Q: What does r2SCAN+rVV10 give for Y<sub>3</sub>Te<sub>2</sub>Se<sub>2</sub> (No. 12)?
A: The hull distance is 6 meV/atom, the cohesive energy is 5.28 eV atom⁻¹, the total DOS at the Fermi energy is 0.28 per eV per atom, the bare Sommerfeld coefficient is 4.55 mJ/(mol K²), the density is 5.51 g/cm³ and the formation energy with SOC is -1.924 eV atom⁻¹.

Q: What does r2SCAN meta-GGA give for Sr<sub>3</sub>Sn<sub>4</sub>Sb (No. 140)?
A: The hull distance is 14 meV/atom, the cohesive energy is 3.36 eV atom⁻¹, the total DOS at the Fermi energy is 0.54 per eV per atom, the bare Sommerfeld coefficient is 10.24 mJ/(mol K²), the density is 5.54 g/cm³ and the formation energy with SOC is -0.741 eV atom⁻¹.